{"compound": "orthorhombic CuNd3O", "space_group": "Cmcm", "method": "r²SCAN", "unit-cell volume [Å³]": 455.6, "number of atoms in the cell": 20}
{"compound": "rhombohedral Hf3N3Nb", "space_group": "R3m", "method": "HSEsol", "unit-cell volume (hexagonal axes, Z = 3) [Å³]": 266.3}
{"compound": "Ta3V3MoSe14", "space_group": "R3", "method": "r²SCAN+D4", "unit-cell volume (hexagonal axes) [Å³]": 1372, "number of formula units Z": 3}
{"compound": "CaIr2BP", "space_group": "I4mm", "method": "r²SCAN+rVV10", "unit-cell volume (Z = 2) [Å³]": 150.0}
{"compound": "Ta3Cu", "space_group": "P4/mmm", "method": "r²SCAN+rVV10", "unit-cell volume [Å³]": 65.27, "number of formula units Z": 1}
{"compound": "Au4InSb", "space_group": "P2/c", "method": "r²SCAN", "unit-cell volume [Å³]": 256.9, "number of formula units Z": 2, "volume per atom [Å³]": 21.41}
{"compound": "hexagonal AsFSe", "space_group": "P63mc", "method": "WC", "unit-cell volume (6 atoms) [Å³]": 116.6}
{"compound": "hexagonal Nb3Se4", "space_group": "P63/m", "method": "GFN1-xTB (tight binding)", "unit-cell volume (14 atoms) [Å³]": 285.1}
{"compound": "orthorhombic Br5LiRb2Tl", "space_group": "Cmc21", "method": "r²SCAN+rVV10", "unit-cell volume [Å³]": 1174, "number of atoms in the cell": 36, "volume per atom [Å³]": 32.60}
{"compound": "cubic BaCa3Pd", "space_group": "Pm-3m", "method": "SCAN+rVV10", "unit-cell volume (Z = 1) [Å³]": 192.6}
{"compound": "cubic CuPtScZn", "space_group": "F-43m", "method": "DFT-LDA", "unit-cell volume (Z = 4) [Å³]": 232.1}
{"compound": "trigonal BO6SbTe", "space_group": "P31c", "method": "r²SCAN+rVV10", "unit-cell volume (18 atoms) [Å³]": 223.7}
{"compound": "monoclinic La2Nb2O9Si", "space_group": "C2/m", "method": "r²SCAN", "unit-cell volume [Å³]": 729.0, "number of atoms in the cell": 56, "volume per atom [Å³]": 13.02}
{"compound": "tetragonal GeO8Zr3", "space_group": "I-42m", "method": "r²SCAN", "unit-cell volume (Z = 2) [Å³]": 264.0}
{"compound": "EuFCl", "space_group": "P4/nmm", "method": "r²SCAN", "unit-cell volume [Å³]": 115.7, "number of formula units Z": 2}
{"compound": "K5CuO2Te", "space_group": "P4/mmm", "method": "r²SCAN", "unit-cell volume (Z = 1) [Å³]": 258.9}
{"compound": "orthorhombic CsF5GaRb", "space_group": "Pmmm", "method": "r²SCAN", "unit-cell volume [Å³]": 160.6, "number of formula units Z": 1}
{"compound": "tetragonal AgHfZr4", "space_group": "P4/mmm", "method": "GGA-PBEsol", "unit-cell volume (Z = 1) [Å³]": 126.8, "volume per atom [Å³]": 21.13}
{"compound": "hexagonal As2Gd2Pt", "space_group": "P63/mmc", "method": "r²SCAN", "unit-cell volume (10 atoms) [Å³]": 227.9}
{"compound": "Rb2InSb2", "space_group": "C2/m", "method": "r²SCAN+rVV10", "unit-cell volume [Å³]": 746.2, "number of atoms in the cell": 20}
{"compound": "trigonal As2GaIn2N", "space_group": "P3m1", "method": "GGA-PBE", "unit-cell volume [Å³]": 136.8, "number of atoms in the cell": 6, "volume per atom [Å³]": 22.80}
{"compound": "cubic O2Ta", "space_group": "Pa-3", "method": "GGA-PBEsol", "unit-cell volume [Å³]": 127.2, "number of atoms in the cell": 12, "volume per atom [Å³]": 10.60}
{"compound": "NaLiAl2Se4", "space_group": "C2221", "method": "MACE-MPA-0 (machine-learned potential)", "unit-cell volume (32 atoms) [Å³]": 831.7, "volume per atom [Å³]": 25.99}
{"compound": "ordered Hf0.5Zr0.5O2", "space_group": "P21/m", "method": "GGA-PBEsol", "unit-cell volume [Å³]": 137.9, "number of atoms in the cell": 12}